CaMg2H6 [P4/mmm] (+2.4% equibiaxial strain in (110)) was studied in r2SCAN+D3(BJ)-ATM, where its lowest optical phonon at the zone centre (negative if imaginary) equals 124.2 cm⁻¹, its mean electronic relative permittivity equals 3.529 and its long-wavelength refractive index (mean over directions) equals 1.879. SnGeSeTe [R3m] was studied in r2SCAN meta-GGA, where its lowest optical phonon at the zone centre (negative if imaginary) equals 54.62 cm⁻¹, its mean lattice thermal conductivity at 300 K equals 1.945 W/(m K), its lattice thermal conductivity across the c axis at 300 K equals 2.432 W/(m K), its lattice thermal conductivity along the c axis at 300 K equals 0.971 W/(m K) and its mean lattice thermal conductivity at 300 K with a single isotope of each element equals 1.974 W/(m K). Within PET-OMAD-S+D3(BJ) (machine-learned potential), Al4As3Sb [Pmm2] is found to have a lowest optical phonon at the zone centre (negative if imaginary) of 62.47 cm⁻¹, a mean lattice thermal conductivity at 300 K of 33.30 W/(m K) and a mean lattice thermal conductivity at 300 K with a single isotope of each element of 33.64 W/(m K). Within DFT-LDA, VGa [Cmcm] is found to have a lowest optical phonon at the zone centre (negative if imaginary) of 29.60 cm⁻¹.